First-principles data

At the r2SCAN+rVV10 with HSE06 band edges level, a LaSb₅O₁₂(10-11) [R-3m]/InN(10-10) [P6₃mc] stack shows a hole barrier from LaSb₅O₁₂ into InN of -0.96 eV and an electron barrier from InN into LaSb₅O₁₂ of 3.06 eV.
According to DFT-PBEsol, AuAlSe2 in I-42d has an E_form of -0.44 eV atom⁻¹.
According to DFT-r2SCAN, Ge2 In1 Pr2 in #127 has a ρλ figure of merit along the worst transport axis of 31.3 ×10⁻¹⁶ Ω m².
According to DFT-r2SCAN, As2 Hf1 P2 Zr3 in #156 has a Re ε_r at 633 nm wavelength of 3.5 and an imaginary part of the dielectric constant at a wavelength of 633 nm of 17.
According to DFT-HSE06, a Hᵢ center in Ag1 In1 Se3 Zn1 in #8 has a (+1/0) thermodynamic transition level above the valence band edge of 0.94 eV and a (+1/0) thermodynamic transition level below the conduction band edge of 0.01 eV.
At the Boltzmann transport at a constant relaxation time (r2SCAN's bands fitted to HSE06's, with spin-orbit coupling) level, Ca3 Pb1 Te4 in #47 shows a doping-optimized n-type power factor at 600 K for a 10 fs scattering time of 62.3 μW/(cm K²), a doping-optimised n-type power factor along the most favourable axis at 600 K for a 10 fs scattering time of 184.1 μW/(cm K²), a power factor S²σ at optimal hole doping at 600 K for a relaxation time of 10 fs of 55.3 μW/(cm K²), a p-type PF_max (best axis, 600 K, τ = 10 fs) of 142.7 μW/(cm K²), a m*_cond (n-type, n = 10²¹ cm⁻³, T = 600 K) of 0.31 m0 and a Seebeck coefficient at 600 K and an electron concentration of 10²¹ cm⁻³ in the constant relaxation time approximation of -32 μV/K.
At the DD-RSH-CAM level, a Cl(O) center in Ba5 O9 Pt2 in #150 (site 6g at 0.18 0.49 0.03) shows a (+1/0) thermodynamic transition level above the valence band edge of 2.29 eV, a (+1/0) thermodynamic transition level below the conduction band edge of 2.76 eV, a (0/−1) thermodynamic transition level above the valence band edge of 2.66 eV and a (0/−1) thermodynamic transition level below the conduction band edge of 2.38 eV.
At the DFT-r2SCAN level, Ga1 Sc2 Zr1 in #123 shows a DOS at E_F of 0.78 per eV per atom.